orthorhombic TbBO₃ (Ama2)
functional: HSE
remark: 4f levels left out
computed energy band gap: 6.24 eV